Crystal & Space group & Method & Remark & Result \\
\hline
CrGe2SeS2 & #71 & r²SCAN & - & cell volume V 231.2 Å³; number of formula units Z 2 \\
ordered Hf0.75Zr0.25S2 & #111 & AM05 & - & unit cell volume 237.0 Å³; number of atoms in the cell 12; volume per atom 19.75 Å³ \\
ordered In1.5Ga0.5Se2.5S0.5 & #1 & GGA-PBE & - & conventional cell volume 249.6 Å³; number of atoms in the cell 10 \\
Cr3Au & Pm-3n & PET-OMat-S (machine-learned potential) & - & unit cell volume (8 atoms) 114.2 Å³ \\
VTe2H & #160 & HSE06+D3 & - & unit cell volume (hexagonal axes) 217.7 Å³; number of formula units Z 3; volume per atom 18.14 Å³ \\
PbRb2Cl4F2 & #12 & r2SCAN+rVV10 & - & unit-cell volume 452.2 Å³; number of formula units Z 2; volume per atom 25.12 Å³ \\
LiGeSi & #160 & PET-MAD-S 1.6 (machine-learned potential) & - & unit cell volume (hexagonal axes, 9 atoms) 174.7 Å³ \\
Hf2VMoGa2 & P-4m2 & r2SCAN+D3(BJ) & - & unit-cell volume (Z = 1) 100.4 Å³ \\
Hf9MoCr3Mn & P63/mmc & GGA-PBE & - & conventional cell volume (Z = 2) 521.6 Å³ \\
VReP2 & P-3m1 & GGA-PBEsol & - & cell volume V 52.99 Å³; number of atoms in the cell 4 \\
Ni2Co2IrSi10 & #160 & GGA-PBEsol & - & unit-cell volume (hexagonal axes) 593.2 Å³; number of formula units Z 3 \\
Pt4Se7Te & #156 & LDA & doubtful: it relaxed to a cell whose proportions differ from the given one's by over 8% & volume of the conventional unit cell 238.3 Å³; number of formula units Z 1 \\
Ru2TiGe & #123 & MS2 & - & unit-cell volume (4 atoms) 54.90 Å³ \\
Sc4HgSb4S & #160 & HSE & - & cell volume V (hexagonal axes, 30 atoms) 1018 Å³; volume per atom 33.95 Å³ \\
ThAc3O6 & #206 & r²SCAN & - & conventional cell volume (80 atoms) 1597 Å³; volume per atom 19.96 Å³ \\
Hg2Zn2SSe3 & R3m & HISS+SOC & - & unit-cell volume (hexagonal axes) 593.4 Å³; number of atoms in the cell 24 \\
ReBaO3 & #221 & MACE-MPA-0 (machine-learned potential) & - & volume of the conventional unit cell 67.42 Å³; number of formula units Z 1 \\
AgMnSbO4F2 & P21/c & r2SCAN+U & - & unit cell volume 438.8 Å³; number of atoms in the cell 36 \\
NaCuSe & P63/mmc & HSE & - & cell volume V 121.5 Å³; number of atoms in the cell 6 \\
Ga3PAs2 & #44 & PET-OMAD-S (machine-learned potential) & - & volume of the unit cell (12 atoms) 261.5 Å³; volume per atom 21.79 Å³ \\
ordered W0.25Mo0.75Te2 & #25 & r2SCAN+rVV10 & - & cell volume (12 atoms) 309.4 Å³ \\
Al8Ga3InY4 & #139 & MACE-MPA-0 (machine-learned potential) & - & unit-cell volume 635.8 Å³; number of formula units Z 2 \\
ZnRbAs & #194 & r2SCAN+rVV10 & - & conventional cell volume (6 atoms) 166.6 Å³ \\
Pd2Ir7La3 & #166 & HSE & - & volume of the conventional unit cell (hexagonal axes) 659.5 Å³; number of atoms in the cell 36 \\